Within spin-polarised G0W0 from r2SCAN (with r2SCAN+U's spin-orbit coupling added), B1 Mo1 O4 in I4_1/amd (start: r²SCAN) is found to have a band gap by G0W0 from r2SCAN with spin-orbit coupling of 1.45 eV, a splitting of the conduction edge between the spins by G0W0 from r2SCAN with spin-orbit coupling of 0.00 eV and a margin from the conduction edge up to the lowest empty d level by G0W0 from r2SCAN with spin-orbit coupling of 0.00 eV.

Within spin-polarised G0W0 from r2SCAN (with r2SCAN+U's spin-orbit coupling added), La2 O6 Ti1 V1 in P2_1/c (start: r²SCAN) is found to have a band gap by G0W0 from r2SCAN with spin-orbit coupling of 1.17 eV, a splitting of the conduction edge between the spins by G0W0 from r2SCAN with spin-orbit coupling of 0.00 eV and a margin from the conduction edge up to the lowest empty d level by G0W0 from r2SCAN with spin-orbit coupling of 0.00 eV.